Calculations on Zr2Mo2C3 (C2/m) with r²SCAN yield a degree of cancellation of the positive thermal expansivity contribution by negative-γ phonon modes at T = 300 K (r2SCAN meta-GGA) of 0.00 % and an α_V/3 at 300 K (r2SCAN, full QHA) of 5.3 ppm/K.
With r²SCAN, we obtain for Zn3Cr3O8 (R-3m) a degree of cancellation of the positive thermal expansivity contribution by negative-γ phonon modes at T = 300 K (r2SCAN meta-GGA) of 0.00 %, an α_V/3 at 300 K (r2SCAN, full QHA) of 6.9 ppm/K and a r2SCAN thermoelastic relaxation strength Δ at 300 K of 7.37 parts per thousand.
With r²SCAN, we obtain for YZr4N6 (Cmcm) a degree of cancellation of the positive thermal expansivity contribution by negative-γ phonon modes at T = 300 K (r2SCAN meta-GGA) of 0.00 %, an α_V/3 at 300 K (r2SCAN, full QHA) of 6.9 ppm/K and a thermal pressure slope ΔP_th/ΔT from 300 to 1000 K (r2SCAN) of 4.91 MPa/K.